- Ag2CdSiTe2Se2 (space group C2), Te monovacancy: HSE06 (2+/0) CTL above the VBM 0.33 eV, (2+/0) CTL below the CBM 1.00 eV, (0/-) CTL above the VBM 0.97 eV, (0/-) CTL below the CBM 0.36 eV, (-/2-) CTL above the VBM 1.23 eV, (-/2-) CTL below the CBM 0.10 eV
- cubic HfO2 (111)/MoTe2 monolayer: r2SCAN+rVV10 (remark: it rests on a soft mode; this method missed its lab check) out-of-plane static dielectric constant of the film 33.2
- TlGaHfBr6 (space group P-31c): r2SCAN+rVV10 E_hull 67 meV per atom, cohesive energy per atom 3.52 eV/atom, ρ 4.96 g/cm^3, E_form (SOC) -1.167 eV/atom
- CoMn2Ti2S8 (space group C2/m): r²SCAN square root of the a-axis mean-square displacement of Co at 298 K 0.100 Å, rms vibrational amplitude of Co in the b direction at 298 K 0.089 Å, u_rms,∥c(Co, 298 K) 0.097 Å, square root of the a-axis mean-square displacement of Mn at 298 K 0.096 Å, rms vibrational amplitude of Mn in the b direction at 298 K 0.080 Å, u_rms,∥c(Mn, 298 K) 0.088 Å
- C2H2N6 (space group P21/c): r2SCAN+rVV10 occupation n_2p per C atom 2.5, centre of gravity of the occupied C 2p states with respect to the top of the valence band -5.54 eV, occupation n_1s per H atom 0.5, centre of gravity of the occupied H 1s states with respect to the top of the valence band -8.63 eV, occupation n_2p per N atom 3.4, centre of gravity of the occupied N 2p states with respect to the top of the valence band -4.64 eV
- Hf-Au-Al compound HfAuAl (space group P-62m): r²SCAN elastic constant C11 239 GPa, elastic constant C12 91.8 GPa, elastic constant C13 122 GPa, elastic constant C33 229 GPa, elastic constant C44 99.2 GPa
- PbCdSSe (space group C2/m): PBEsol lowest zone-centre optic mode frequency (negative when imaginary) 49.97 1/cm
- 3R-LaCuO2, Co on the Cu site: r2SCAN with HSE06 band edges unpaired electron number in the q = +1 state 3, unpaired electron number in the q = 0 state 2, unpaired electron number in the q = -2 state 2
- O-terminated diamond (111) with a Be2Fe overlayer: r2SCAN with HSE06 band edges (remark: this method failed its lab check) n-type SBH 1.13 eV, p-type SBH 4.17 eV
- MgZn2WN4 (space group I-42m): HSE06 calculated band gap Eg 3.6 eV
- BaCaZnTe3 (barium calcium zinc telluride) (space group Cmcm): r²SCAN (remark: without LO-TO splitting) ω_max(Γ) 203 1/cm
- cubic BAs (space group F-43m), Si on As's site next to a vacancy of B: HSE06 (remark: shallow levels aren't counted) q_max (most positive stable charge) 0 e, lower limit of the stable charge-state range -2 e